Within r²SCAN with spin–orbit coupling, electrons in the conduction band of Na2ZnGeO4 in Pc is found to have a (PF/τ)_max (300 K) of 2.6 ×10¹⁰ W/(m K² s), a (PF/τ)_max (600 K) of 7.1 ×10¹⁰ W/(m K² s) and a (PF/τ)_max (900 K) of 13 ×10¹⁰ W/(m K² s).

Electrons in the conduction band of ordered Cd0.75Zn0.25Te in I-42m was studied in HSE06 with spin–orbit coupling, where its (PF/τ)_max (300 K) equals 1.3 ×10¹⁰ W/(m K² s), its (PF/τ)_max (600 K) equals 3.4 ×10¹⁰ W/(m K² s) and its (PF/τ)_max (900 K) equals 6.2 ×10¹⁰ W/(m K² s).

Electrons in the conduction band of cubic perovskite CsCdCl3 was studied in r²SCAN with spin–orbit coupling, where its (PF/τ)_max (300 K) equals 2.2 ×10¹⁰ W/(m K² s), its (PF/τ)_max (600 K) equals 6.1 ×10¹⁰ W/(m K² s) and its (PF/τ)_max (900 K) equals 11 ×10¹⁰ W/(m K² s).

Within r²SCAN with spin–orbit coupling, electrons in the conduction band of KPrPdO3 in C2/m (remark: The undoped crystal's own electrons and holes change the coefficient by 10 μV/K or more up to 10¹⁸ per cm³ at 600 K and up to 10¹⁹ at 900 K, and the second set's often at heavier doping and lower temperature too. Those values hang on the gap, and on giving electrons and holes the same relaxation time. r2SCAN usually makes a gap too narrow. In the DFT code and without spin-orbit coupling, HSE06 gives these bands a gap of 2.33 eV) is found to have a (PF/τ)_max (300 K) of 26 ×10¹⁰ W/(m K² s), a (PF/τ)_max (600 K) of 50 ×10¹⁰ W/(m K² s) and a (PF/τ)_max (900 K) of 72 ×10¹⁰ W/(m K² s).

Electrons in the conduction band of BaTe2O6 in Cmcm was studied in HSE06 with spin–orbit coupling, where its (PF/τ)_max (300 K) equals 4.9 ×10¹⁰ W/(m K² s), its (PF/τ)_max (600 K) equals 14 ×10¹⁰ W/(m K² s) and its (PF/τ)_max (900 K) equals 23 ×10¹⁰ W/(m K² s).

Electrons in the conduction band of YMgIn in P-62m was studied in HSE06 with spin–orbit coupling, where its (PF/τ)_max (300 K) equals 2.0 ×10¹⁰ W/(m K² s), its (PF/τ)_max (600 K) equals 7.6 ×10¹⁰ W/(m K² s) and its (PF/τ)_max (900 K) equals 13 ×10¹⁰ W/(m K² s).

Electrons in the conduction band of Mg(AsF6)2 in P-1 was studied in HSE06 with spin–orbit coupling, where its (PF/τ)_max (300 K) equals 3.8 ×10¹⁰ W/(m K² s), its (PF/τ)_max (600 K) equals 10 ×10¹⁰ W/(m K² s) and its (PF/τ)_max (900 K) equals 16 ×10¹⁰ W/(m K² s).

Free holes in BaMg2Al2N4 in Cm was studied in r²SCAN with spin–orbit coupling, where its peak relaxation-time-normalized power factor at 300 K with S at least 100 μV K⁻¹ in absolute value equals 11 ×10¹⁰ W/(m K² s).

Free holes in karrooite (MgTi2O5) in Cmcm was studied in HSE06 with spin–orbit coupling, where its (PF/τ)_max (300 K) equals 24 ×10¹⁰ W/(m K² s), its (PF/τ)_max (600 K) equals 45 ×10¹⁰ W/(m K² s) and its (PF/τ)_max (900 K) equals 53 ×10¹⁰ W/(m K² s).

Within HSE06 with spin–orbit coupling, electrons in CsMo3Se3 in P63/m is found to have a (PF/τ)_max (600 K) of 9.8 ×10¹⁰ W/(m K² s) and a (PF/τ)_max (900 K) of 9.8 ×10¹⁰ W/(m K² s).

Within r²SCAN with spin–orbit coupling, electrons in the conduction band of CdAl4Sb4S in R3m (remark: The undoped crystal's own electrons and holes change the coefficient by 10 μV/K or more up to 10¹⁸ per cm³ at 900 K, and the second set's often at heavier doping and lower temperature too. Those values hang on the gap, and on giving electrons and holes the same relaxation time. r2SCAN usually makes a gap too narrow. HSE06 gives these bands a gap of 1.14 eV) is found to have a peak relaxation-time-normalized power factor at 600 K with S at least 100 μV K⁻¹ in absolute value of 4.3 ×10¹⁰ W/(m K² s).

Within HSE06 with spin–orbit coupling, free holes in Li3B7O12 in P-1 (remark: The holes are so heavy that they may hop rather than move in bands, which the calculation assumes) is found to have a (PF/τ)_max (300 K) of 5.9 ×10¹⁰ W/(m K² s), a (PF/τ)_max (600 K) of 5.4 ×10¹⁰ W/(m K² s) and a (PF/τ)_max (900 K) of 5.7 ×10¹⁰ W/(m K² s).

Within HSE06 with spin–orbit coupling, holes in Ag2SeO4 in Fddd is found to have a (PF/τ)_max (300 K) of 20 ×10¹⁰ W/(m K² s), a (PF/τ)_max (600 K) of 25 ×10¹⁰ W/(m K² s) and a (PF/τ)_max (900 K) of 26 ×10¹⁰ W/(m K² s).

Holes in Bi3InO7 in C2221 was studied in r²SCAN with spin–orbit coupling (remark: The undoped crystal's own electrons and holes change the coefficient by 10 μV/K or more up to 10¹⁹ per cm³ at 300 K, up to 10²⁰ at 600 K and up to 10²¹ at 900 K, and the second set's often at heavier doping and lower temperature too. Those values, of which some even have their sign reversed, hang on the gap, and on giving electrons and holes the same relaxation time. r2SCAN usually makes a gap too narrow. HSE06 gives these bands a gap of 0.39 eV), where its (PF/τ)_max (300 K) equals 27 ×10¹⁰ W/(m K² s), its (PF/τ)_max (600 K) equals 32 ×10¹⁰ W/(m K² s) and its (PF/τ)_max (900 K) equals 22 ×10¹⁰ W/(m K² s).

Electrons in Li5GaS4 in P21/m was studied in HSE06 with spin–orbit coupling, where its peak relaxation-time-normalized power factor at 300 K with S at least 100 μV K⁻¹ in absolute value equals 3.6 ×10¹⁰ W/(m K² s) and its peak relaxation-time-normalized power factor at 600 K with S at least 100 μV K⁻¹ in absolute value equals 13 ×10¹⁰ W/(m K² s).

Free holes in ordered MgTe0.8S0.2 in I-4m2 was studied in r²SCAN with spin–orbit coupling, where its (PF/τ)_max (300 K) equals 6.5 ×10¹⁰ W/(m K² s), its (PF/τ)_max (600 K) equals 20 ×10¹⁰ W/(m K² s) and its (PF/τ)_max (900 K) equals 36 ×10¹⁰ W/(m K² s).

Electrons in the conduction band of MgTiIrGa in F-43m was studied in r²SCAN with spin–orbit coupling (remark: The undoped crystal's own electrons and holes change the coefficient by 10 μV/K or more up to 10¹⁹ per cm³ at 900 K, and the second set's often at heavier doping and lower temperature too. Those values hang on the gap, and on giving electrons and holes the same relaxation time. HSE06 gives these bands a gap of 1.49 eV), where its (PF/τ)_max (300 K) equals 48 ×10¹⁰ W/(m K² s), its (PF/τ)_max (600 K) equals 77 ×10¹⁰ W/(m K² s) and its (PF/τ)_max (900 K) equals 89 ×10¹⁰ W/(m K² s).

Free holes in ordered InAs0.25P0.75 in Amm2 was studied in r²SCAN with spin–orbit coupling (remark: The undoped crystal's own electrons and holes change the coefficient by 10 μV/K or more up to 10¹⁸ per cm³ at 900 K, and the second set's often at heavier doping and lower temperature too. Those values hang on the gap, and on giving electrons and holes the same relaxation time. r2SCAN usually makes a gap too narrow. HSE06 gives these bands a gap of 1.06 eV), where its peak relaxation-time-normalized power factor at 300 K with S at least 100 μV K⁻¹ in absolute value equals 9.2 ×10¹⁰ W/(m K² s).

Within HSE06 with spin–orbit coupling, electrons in Ba2MgH6 in P-3m1 is found to have a peak relaxation-time-normalized power factor at 300 K with S at least 100 μV K⁻¹ in absolute value of 17 ×10¹⁰ W/(m K² s).

Electrons in chalcopyrite CdGeP2 in I-42d was studied in r²SCAN with spin–orbit coupling, where its (PF/τ)_max (300 K) equals 20 ×10¹⁰ W/(m K² s), its (PF/τ)_max (600 K) equals 60 ×10¹⁰ W/(m K² s) and its (PF/τ)_max (900 K) equals 95 ×10¹⁰ W/(m K² s).

Electrons in the conduction band of Ba5Sb2OSe in P4/mmm was studied in r²SCAN with spin–orbit coupling (remark: The undoped crystal's own electrons and holes change the coefficient by 10 μV/K or more up to 10¹⁸ per cm³ at 900 K, and the second set's often at heavier doping and lower temperature too. Those values hang on the gap, and on giving electrons and holes the same relaxation time. r2SCAN usually makes a gap too narrow), where its (PF/τ)_max (300 K) equals 8.0 ×10¹⁰ W/(m K² s), its (PF/τ)_max (600 K) equals 22 ×10¹⁰ W/(m K² s) and its (PF/τ)_max (900 K) equals 37 ×10¹⁰ W/(m K² s).

Free holes in double perovskite Ba2ScNbO6 was studied in r²SCAN with spin–orbit coupling, where its (PF/τ)_max (300 K) equals 36 ×10¹⁰ W/(m K² s), its (PF/τ)_max (600 K) equals 65 ×10¹⁰ W/(m K² s) and its (PF/τ)_max (900 K) equals 79 ×10¹⁰ W/(m K² s).

Within HSE06 with spin–orbit coupling, free holes in wadsleyite (Mg2SiO4) is found to have a (PF/τ)_max (300 K) of 16 ×10¹⁰ W/(m K² s), a (PF/τ)_max (600 K) of 18 ×10¹⁰ W/(m K² s) and a (PF/τ)_max (900 K) of 18 ×10¹⁰ W/(m K² s).

Electrons in the conduction band of In4Se3 in Pnnm was studied in r²SCAN with spin–orbit coupling (remark: The undoped crystal's own electrons and holes change the coefficient by 10 μV/K or more up to 10¹⁸ per cm³ at 600 K and up to 10¹⁹ at 900 K, and the second set's often at heavier doping and lower temperature too. Those values hang on the gap, and on giving electrons and holes the same relaxation time. r2SCAN usually makes a gap too narrow. HSE06 gives these bands a gap of 0.59 eV), where its peak relaxation-time-normalized power factor at 300 K with S at least 100 μV K⁻¹ in absolute value equals 2.0 ×10¹⁰ W/(m K² s) and its peak relaxation-time-normalized power factor at 600 K with S at least 100 μV K⁻¹ in absolute value equals 11 ×10¹⁰ W/(m K² s).

Within r²SCAN with spin–orbit coupling, electrons in the conduction band of CdGaAsS in R3m is found to have a (PF/τ)_max (300 K) of 1.1 ×10¹⁰ W/(m K² s), a (PF/τ)_max (600 K) of 3.0 ×10¹⁰ W/(m K² s) and a (PF/τ)_max (900 K) of 5.6 ×10¹⁰ W/(m K² s).

Electrons in Pt2SeS3 in C2/m was studied in HSE06 with spin–orbit coupling, where its (PF/τ)_max (300 K) equals 21 ×10¹⁰ W/(m K² s), its (PF/τ)_max (600 K) equals 58 ×10¹⁰ W/(m K² s) and its (PF/τ)_max (900 K) equals 87 ×10¹⁰ W/(m K² s).

Within HSE06 with spin–orbit coupling, electrons in the conduction band of Na2AgSb in Cmcm is found to have a (PF/τ)_max (300 K) of 8.6 ×10¹⁰ W/(m K² s), a (PF/τ)_max (600 K) of 26 ×10¹⁰ W/(m K² s) and a (PF/τ)_max (900 K) of 48 ×10¹⁰ W/(m K² s).

Electrons in chalcopyrite LiGaTe2 in I-42d was studied in HSE06 with spin–orbit coupling, where its (PF/τ)_max (300 K) equals 16 ×10¹⁰ W/(m K² s), its (PF/τ)_max (600 K) equals 44 ×10¹⁰ W/(m K² s) and its (PF/τ)_max (900 K) equals 63 ×10¹⁰ W/(m K² s).

Electrons in the conduction band of hexagonal elpasolite Cs2NaAlF6 in R-3m was studied in HSE06 with spin–orbit coupling, where its (PF/τ)_max (300 K) equals 2.8 ×10¹⁰ W/(m K² s), its (PF/τ)_max (600 K) equals 7.8 ×10¹⁰ W/(m K² s) and its (PF/τ)_max (900 K) equals 14 ×10¹⁰ W/(m K² s).

Free holes in 6R-CaGe2 was studied in r²SCAN with spin–orbit coupling (remark: The undoped crystal's own electrons and holes change the coefficient by 10 μV/K or more up to 10²⁰ per cm³ at 300 K, up to 10²⁰ at 600 K and up to 10²⁰ at 900 K, and the second set's often at heavier doping and lower temperature too. Those values, of which some even have their sign reversed, hang on the overlap, and on giving electrons and holes the same relaxation time. r2SCAN can close a real gap. HSE06 gives these bands no gap), where its (PF/τ)_max (900 K) equals 5.2 ×10¹⁰ W/(m K² s).

Within HSE06 with spin–orbit coupling, electrons in In3HfF7 in Cm is found to have a (PF/τ)_max (300 K) of 6.2 ×10¹⁰ W/(m K² s), a (PF/τ)_max (600 K) of 14 ×10¹⁰ W/(m K² s) and a (PF/τ)_max (900 K) of 24 ×10¹⁰ W/(m K² s).

Within HSE06 with spin–orbit coupling, holes in AgAuO2 in P21/c is found to have a peak relaxation-time-normalized power factor at 300 K with S at least 100 μV K⁻¹ in absolute value of 11 ×10¹⁰ W/(m K² s).